Simulation summary

ZrPt2 (I4/mmm) | DFT (r2SCAN) | real permittivity ε′ at 633 nm 7.8 | imaginary dielectric function ε2(633 nm) 12
La₂HfRh₄As₃ (P-4m2) | DFT (r2SCAN) | real permittivity ε′ at 633 nm 6.4 | imaginary dielectric function ε2(633 nm) 18
MgCoZn₂ (I4/mmm) | DFT (r2SCAN) | real permittivity ε′ at 633 nm 8.3 | imaginary dielectric function ε2(633 nm) 27
SrPd3Ga4 (P4/mmm) | DFT (r2SCAN) | real permittivity ε′ at 633 nm -17 | imaginary dielectric function ε2(633 nm) 15